First-principles data

BiIrS (P213), S vacancy, in the growth that favours it most by r2SCAN with HSE06 band edges (remark: further charges may be stable) -> defect formation energy with E_F halfway between the VBM and CBM 2.29 eV